monoclinic Nb<sub>29</sub>Se<sub>6</sub>S<sub>4</sub> (C2/m, #12) / r²SCAN / unit cell volume (78 atoms) 1477 Å³
orthorhombic palladium disulfide / rev-vdW-DF2 (remark: doubtful: it relaxed to a cell whose proportions differ from the given one's by over 8%) / volume of the conventional unit cell 217.3 Å³ / number of formula units Z 4
monoclinic SnGeSb<sub>4</sub>Te<sub>8</sub> (P2/m, #10) / PET-OMat-S (machine-learned potential) / unit cell volume 431.6 Å³ / number of formula units Z 1
triclinic Li<sub>10</sub>Fe<sub>9</sub>O<sub>19</sub> (P-1, #2) / r2SCAN+U / volume of the unit cell (Z = 1) 340.9 Å³
monoclinic ZrSi<sub>2</sub>N<sub>4</sub> (Pm, #6) / GFN1-xTB (tight binding) / cell volume V 177.1 Å³ / number of atoms in the cell 14
trigonal ScAl<sub>3</sub>N<sub>4</sub> (P3m1, #156) / GGA-PBEsol / cell volume 90.67 Å³ / number of formula units Z 1
AlAsO4 (I-4) / r2SCAN+rVV10 / volume of the conventional unit cell (12 atoms) 188.9 Å³
C12H14FeN4O6 (P-1) / r2SCAN+rVV10 / cell volume (Z = 1) 340.4 Å³ / volume per atom 9.200 Å³
cubic ZrRuTe (F-43m, #216) / LDA / conventional cell volume (Z = 4) 240.4 Å³
gray tin (tin) / r²SCAN / conventional cell volume 282.9 Å³ / number of atoms in the cell 8
MgCuO2 (P4mm, tetragonal) / rev-vdW-DF2 / conventional cell volume 157.3 Å³ / number of atoms in the cell 12
NaCdInBr4 (Pnma) / r²SCAN / volume of the unit cell (28 atoms) 845.3 Å³
tetragonal Li<sub>2</sub>MgTiO<sub>4</sub> (I-4m2, #119) / r²SCAN / cell volume V 141.8 Å³ / number of formula units Z 2 / volume per atom 8.861 Å³
rhombohedral Lu<sub>2</sub>InS (R-3m, #166) / r2SCAN+rVV10 / unit cell volume (hexagonal axes) 271.8 Å³ / number of atoms in the cell 12
rhombohedral SnPb<sub>3</sub>SSe<sub>3</sub> (R3m, #160) / MS0 / cell volume V (hexagonal axes, Z = 3) 671.3 Å³
tetragonal MgGa<sub>2</sub>Te<sub>4</sub> (I422, #97) / r2SCAN+rVV10 / volume of the unit cell 411.0 Å³ / number of formula units Z 2 / volume per atom 29.36 Å³
monoclinic Sc<sub>2</sub>Zr<sub>4</sub>Al<sub>3</sub>N<sub>3</sub> (C2/c, #15) / r²SCAN / volume of the conventional unit cell 785.3 Å³ / number of formula units Z 4
Zr6N6I3Cl5 (P1) / r2SCAN+rVV10 / unit cell volume (20 atoms) 447.6 Å³
Gd3TaO7 (C2221) / PBE+U / conventional cell volume 623.9 Å³ / number of formula units Z 4
tetragonal KLaZr<sub>2</sub>O<sub>6</sub> (P4/mmm, #123) / GGA-PBE / unit cell volume 143.4 Å³ / number of formula units Z 1
tetragonal WGeSi (I4mm, #107) / PET-MAD-S 1.6 (machine-learned potential) / conventional cell volume 85.11 Å³ / number of atoms in the cell 6
cubic RbCs<sub>2</sub>P (Fm-3m, #225) / MACE-MPA-0+D3(BJ) (machine-learned potential) / cell volume V (16 atoms) 603.8 Å³ / volume per atom 37.74 Å³
orthorhombic BaGa<sub>2</sub>B<sub>2</sub>O<sub>7</sub> (Cmcm, #63) / r²SCAN / unit cell volume 596.1 Å³ / number of atoms in the cell 48 / volume per atom 12.42 Å³
BaPdAg2 (R-3m) / LDA / unit-cell volume (hexagonal axes) 289.8 Å³ / number of atoms in the cell 12
TiTaWO6 (P1) / r2SCAN+U / conventional cell volume 198.9 Å³ / number of formula units Z 2 / volume per atom 11.05 Å³
tetragonal MnPd<sub>2</sub>Ag (I4/mmm, #139) / r²SCAN / cell volume V (Z = 2) 124.1 Å³ / volume per atom 15.51 Å³
AuCu2Zn (P4/mmm) / r²SCAN / volume of the conventional unit cell (Z = 1) 54.15 Å³
orthorhombic TlBaI<sub>3</sub> (Pnma, #62) / r2SCAN+rVV10 / conventional cell volume (20 atoms) 857.8 Å³
monoclinic TiMo<sub>2</sub>N<sub>4</sub> (C2/m, #12) / r²SCAN / unit cell volume 149.7 Å³ / number of atoms in the cell 14 / volume per atom 10.69 Å³
orthorhombic BaAg<sub>2</sub>Zn<sub>2</sub> (Fmmm, #69) / GGA-PBEsol / unit cell volume 445.4 Å³ / number of atoms in the cell 20
tetragonal Fe<sub>2</sub>AgGa<sub>3</sub> (P4/mmm, #123) / optPBE-vdW / volume of the conventional unit cell 83.80 Å³ / number of atoms in the cell 6 / volume per atom 13.97 Å³
Ni4Ge3Si (P21/m) / r²SCAN / unit cell volume 207.0 Å³ / number of formula units Z 2